{"formula": "K3MoH8", "sg": "I-42m, tetragonal", "xc": "HSE06", "calculated band gap [eV]": 3.0}
{"formula": "Zr5Si2Sb", "sg": "I4/mcm, tetragonal", "xc": "r2SCAN", "volume [Å³/atom]": 20}
{"formula": "ZnInGaTeSe3", "sg": "P1, triclinic", "case": "free holes", "xc": "r2SCAN + SOC", "highest power factor over relaxation time (with a coefficient of at least 100 microvolt per K, 300 K) [×10¹⁰ W/(m K² s)]": 5.8}
{"formula": "Ag4MnCl7", "sg": "P1, triclinic", "xc": "r2SCAN+U", "nearest neighbours (Mn–Cl) [Å]": 2.52, "nearest neighbours (Ag–Cl) [Å]": 2.57}
{"formula": "Cs3In2I5Br2", "sg": "I4/mmm, tetragonal", "xc": "r2SCAN+rVV10", "plasma frequency [eV]": 2.40, "rms Fermi velocity [×10⁵ m/s]": 8.07, "resistivity times mean free path [×10⁻¹⁶ Ω m²]": 69.7, "lowest plasma frequency [eV]": 0.18, "highest plasma frequency [eV]": 2.93, "resistivity times mean free path along best axis [×10⁻¹⁶ Ω m²]": 46.6}
{"formula": "Sb2STe2", "sg": "R-3m, rhombohedral", "case": "2D form, 2-layer-thick film", "xc": "r2SCAN+D3(BJ)", "cleavage energy [J/m2]": 0.3}
{"formula": "Cu4TiSe4", "sg": "I-42m, tetragonal", "xc": "r2SCAN", "mean phonon frequency (Cu) [cm-1]": 125, "mean phonon frequency (Ti) [cm-1]": 277, "mean phonon frequency (Se) [cm-1]": 162}
{"formula": "TaIr2.25Co0.75", "sg": "Pm-3m, cubic", "case": "randomly mixed alloy", "xc": "r2SCAN", "volume [Å³/atom]": 14}
{"formula": "elpasolite-type (NH4)2NaInF6", "xc": "r2SCAN", "calculated band gap [eV]": 6.2}
{"formula": "AlGaN2(100) [wurtzite (11-20)]/CaNb2O6(010) junction", "xc": "r2SCAN+rVV10", "work of separation [J/m²]": 2.57, "shortest distance across [Å]": 1.76, "interface dipole [eV]": -0.538}
{"formula": "Rb3Ac2US6", "sg": "C2/m, monoclinic", "xc": "r2SCAN+rVV10 shifted to the HSE06 gap", "refractive index at 589 nm (along b)": 1.92, "refractive index at 589 nm (along a)": 1.93, "refractive index at 589 nm (perpendicular to the ab plane)": 2.03}
{"formula": "NH4Ga(NH3)F4", "sg": "C2/m, monoclinic", "xc": "r2SCAN+rVV10", "remark": "has imaginary modes; without LO-TO splitting", "highest zone-center phonon [cm-1]": 3575}
{"formula": "YZn2Al2", "sg": "I4/mmm, tetragonal", "xc": "SevenNet-0 (machine-learned potential)", "formation energy [eV/atom]": -0.4}
{"formula": "LiZn(CO3)(OH)", "sg": "Pmn2_1, orthorhombic", "case": "Zn_Li", "xc": "r2SCAN with HSE06 band edges", "zero phonon line (hole capture at charge -1) [eV]": 4.38, "relaxation energy (hole capture at charge -1) [eV]": 1.80, "emission peak if radiative (hole capture at charge -1) [eV]": 2.58, "emission width at 300 K (hole capture at charge -1) [eV]": 0.83}
{"formula": "Cs2B12Cl12 (cesium dodecachlorododecaborate)", "sg": "R-3, rhombohedral", "case": "temp. 300 K", "xc": "r2SCAN", "isochoric heat capacity [MJ/(m³ K)]": 1.21}
{"formula": "Na4Mn3PaSe8", "sg": "R-3m, rhombohedral", "xc": "HSE06", "calculated gap of one spin [eV]": 2.78}